DFT results

Mg5Au3 (space group P63/mcm) by r2SCAN meta-GGA => states at the Fermi level per eV per atom of its element (Au 5d) 0.036
Sr2Ga3Si (space group P-6m2) by r2SCAN meta-GGA => states at the Fermi level per eV per atom of its element (Sr 4d) 0.45, states at the Fermi level per eV per atom of its element (Ga 4s) 0.031, states at the Fermi level per eV per atom of its element (Ga 4p) 0.29, states at the Fermi level per eV per atom of its element (Si 3p) 0.19
CaLaRhCu (space group Amm2) by r2SCAN meta-GGA => states at the Fermi level per eV per atom of its element (Ca 3d) 0.30, states at the Fermi level per eV per atom of its element (La 5d) 0.76, states at the Fermi level per eV per atom of its element (La 4f) 0.065, states at the Fermi level per eV per atom of its element (Rh 4d) 0.32, states at the Fermi level per eV per atom of its element (Cu 3d) 0.054
CaCu8Sb4 (space group I4/m) by r2SCAN meta-GGA => states at the Fermi level per eV per atom of its element (Ca 3d) 0.18, states at the Fermi level per eV per atom of its element (Cu 3d) 0.11, states at the Fermi level per eV per atom of its element (Sb 5s) 0.024, states at the Fermi level per eV per atom of its element (Sb 5p) 0.51
half-Heusler MnPtSn by r2SCAN meta-GGA => states at the Fermi level per eV per atom of its element (Mn 3d) 0.50, states at the Fermi level per eV per atom of its element (Pt 5d) 0.25, states at the Fermi level per eV per atom of its element (Sn 5s) 0.058, states at the Fermi level per eV per atom of its element (Sn 5p) 0.64
NbAgZn2 (space group P4/mmm) by r2SCAN meta-GGA => states at the Fermi level per eV per atom of its element (Nb 4d) 0.79, states at the Fermi level per eV per atom of its element (Ag 4d) 0.038, states at the Fermi level per eV per atom of its element (Zn 3d) 0.011
NbBe12 (space group I4/mmm) by r2SCAN meta-GGA => states at the Fermi level per eV per atom of its element (Nb 4d) 0.92
Zr3As2P (space group Immm) by r2SCAN meta-GGA => states at the Fermi level per eV per atom of its element (Zr 4d) 0.76, states at the Fermi level per eV per atom of its element (As 4s) 0.012, states at the Fermi level per eV per atom of its element (As 4p) 0.14, states at the Fermi level per eV per atom of its element (P 3p) 0.079
La4Ni3Pd (space group Pmm2) by r2SCAN meta-GGA => states at the Fermi level per eV per atom of its element (La 5d) 0.84, states at the Fermi level per eV per atom of its element (La 4f) 0.081, states at the Fermi level per eV per atom of its element (Ni 3d) 0.27, states at the Fermi level per eV per atom of its element (Pd 4d) 0.10
Ca6PtAg (space group Amm2) by r2SCAN meta-GGA => states at the Fermi level per eV per atom of its element (Ca 3d) 0.52, states at the Fermi level per eV per atom of its element (Pt 5d) 0.083, states at the Fermi level per eV per atom of its element (Ag 4d) 0.024
YAu2Zn2Ga2 (space group R-3m) by r2SCAN meta-GGA => states at the Fermi level per eV per atom of its element (Y 4d) 0.58, states at the Fermi level per eV per atom of its element (Au 5d) 0.091, states at the Fermi level per eV per atom of its element (Zn 3d) 0.009, states at the Fermi level per eV per atom of its element (Ga 4s) 0.028, states at the Fermi level per eV per atom of its element (Ga 4p) 0.51
K2Hg2Br5 (space group C2/m) by r2SCAN+rVV10 => states at the Fermi level per eV per atom of its element (Hg 5d) 0.002, states at the Fermi level per eV per atom of its element (Br 4p) 0.048
La2CoNiSn4 (space group Amm2) by r2SCAN meta-GGA => states at the Fermi level per eV per atom of its element (La 5d) 0.37, states at the Fermi level per eV per atom of its element (La 4f) 0.064, states at the Fermi level per eV per atom of its element (Co 3d) 0.46, states at the Fermi level per eV per atom of its element (Ni 3d) 0.36, states at the Fermi level per eV per atom of its element (Sn 5s) 0.022, states at the Fermi level per eV per atom of its element (Sn 5p) 0.15
V6IrSi (space group Pm-3) by r2SCAN meta-GGA => states at the Fermi level per eV per atom of its element (V 3d) 1.13, states at the Fermi level per eV per atom of its element (Ir 5d) 0.34, states at the Fermi level per eV per atom of its element (Si 3p) 0.17
Sr3La4Te8 (space group C2/m) by r2SCAN+rVV10 => states at the Fermi level per eV per atom of its element (Sr 4d) 0.25, states at the Fermi level per eV per atom of its element (La 5d) 0.82, states at the Fermi level per eV per atom of its element (La 4f) 0.12, states at the Fermi level per eV per atom of its element (Te 5s) 0.001, states at the Fermi level per eV per atom of its element (Te 5p) 0.042
Ba8PdAu2N (space group Cmmm) by r2SCAN meta-GGA => states at the Fermi level per eV per atom of its element (Ba 5d) 0.72, states at the Fermi level per eV per atom of its element (Pd 4d) 0.059, states at the Fermi level per eV per atom of its element (Au 5d) 0.022, states at the Fermi level per eV per atom of its element (N 2p) 0.20
Ca3Pd2Zn (space group Pnma) by r2SCAN meta-GGA => states at the Fermi level per eV per atom of its element (Ca 3d) 0.37, states at the Fermi level per eV per atom of its element (Pd 4d) 0.10, states at the Fermi level per eV per atom of its element (Zn 3d) 0.007
CuAl (space group P213) by r2SCAN meta-GGA => states at the Fermi level per eV per atom of its element (Cu 3d) 0.092, states at the Fermi level per eV per atom of its element (Al 3p) 0.21
SrRh6Si4 (space group P-6m2) by r2SCAN meta-GGA => states at the Fermi level per eV per atom of its element (Sr 4d) 0.22, states at the Fermi level per eV per atom of its element (Rh 4d) 0.38, states at the Fermi level per eV per atom of its element (Si 3p) 0.13
CuNb4Se8 (space group C2/m) by r2SCAN+rVV10 => states at the Fermi level per eV per atom of its element (Cu 3d) 0.37, states at the Fermi level per eV per atom of its element (Nb 4d) 0.96, states at the Fermi level per eV per atom of its element (Se 4p) 0.19
Fe6RhIr (space group P4/mmm) by r2SCAN meta-GGA => states at the Fermi level per eV per atom of its element (Fe 3d) 0.28, states at the Fermi level per eV per atom of its element (Rh 4d) 0.16, states at the Fermi level per eV per atom of its element (Ir 5d) 0.22
HfZrMnRh (space group F-43m) by r2SCAN meta-GGA => states at the Fermi level per eV per atom of its element (Hf 5d) 0.20, states at the Fermi level per eV per atom of its element (Zr 4d) 0.23, states at the Fermi level per eV per atom of its element (Mn 3d) 0.26, states at the Fermi level per eV per atom of its element (Rh 4d) 0.34
CaNiOs2O8 (space group Cmmm) by r2SCAN+U => states at the Fermi level per eV per atom of its element (Ca 3d) 0.034, states at the Fermi level per eV per atom of its element (Ni 3d) 0.090, states at the Fermi level per eV per atom of its element (Os 5d) 0.89, states at the Fermi level per eV per atom of its element (O 2p) 0.16
Hf3C2S (space group P63/mmc) by r2SCAN meta-GGA => states at the Fermi level per eV per atom of its element (Hf 5d) 0.25, states at the Fermi level per eV per atom of its element (C 2p) 0.033, states at the Fermi level per eV per atom of its element (S 3p) 0.025
Ni2Pt3Ga3 (space group P63/mcm) by r2SCAN meta-GGA => states at the Fermi level per eV per atom of its element (Ni 3d) 0.47, states at the Fermi level per eV per atom of its element (Pt 5d) 0.36, states at the Fermi level per eV per atom of its element (Ga 4s) 0.055, states at the Fermi level per eV per atom of its element (Ga 4p) 0.22
Mg6Ni (space group P-1) by r2SCAN meta-GGA => states at the Fermi level per eV per atom of its element (Ni 3d) 0.41
NdMn6Sn6 (space group Immm) by r2SCAN meta-GGA => states at the Fermi level per eV per atom of its element (Nd 5d) 0.69, states at the Fermi level per eV per atom of its element (Mn 3d) 0.76, states at the Fermi level per eV per atom of its element (Sn 5s) 0.043, states at the Fermi level per eV per atom of its element (Sn 5p) 0.26
Sr2Ag3GaGe4 (space group P-4m2) by r2SCAN meta-GGA => states at the Fermi level per eV per atom of its element (Sr 4d) 0.25, states at the Fermi level per eV per atom of its element (Ag 4d) 0.085, states at the Fermi level per eV per atom of its element (Ga 4s) 0.075, states at the Fermi level per eV per atom of its element (Ga 4p) 0.089, states at the Fermi level per eV per atom of its element (Ge 4s) 0.039, states at the Fermi level per eV per atom of its element (Ge 4p) 0.43
CaRhIrGa2 (space group I-4m2) by r2SCAN meta-GGA => states at the Fermi level per eV per atom of its element (Ca 3d) 0.13, states at the Fermi level per eV per atom of its element (Rh 4d) 0.17, states at the Fermi level per eV per atom of its element (Ir 5d) 0.19, states at the Fermi level per eV per atom of its element (Ga 4s) 0.024, states at the Fermi level per eV per atom of its element (Ga 4p) 0.27
Lu2Zn17 (space group R-3m) by r2SCAN meta-GGA => states at the Fermi level per eV per atom of its element (Lu 5d) 0.67, states at the Fermi level per eV per atom of its element (Lu 4f) 0.001, states at the Fermi level per eV per atom of its element (Zn 3d) 0.006
Ag3TiSe4 (space group P-43m) by r2SCAN+rVV10 => states at the Fermi level per eV per atom of its element (Ag 4d) 0.38, states at the Fermi level per eV per atom of its element (Ti 3d) 0.15, states at the Fermi level per eV per atom of its element (Se 4p) 0.85
Zr6PdZn (space group Pm-3) by r2SCAN meta-GGA => states at the Fermi level per eV per atom of its element (Zr 4d) 1.45, states at the Fermi level per eV per atom of its element (Pd 4d) 0.24, states at the Fermi level per eV per atom of its element (Zn 3d) 0.028